{"formula": "HgCdCl4", "sg": "C2/m", "xc": "r²SCAN+rVV10", "conventional cell volume [Å³]": 300.2, "number of formula units Z": 2, "volume per atom [Å³]": 25.02}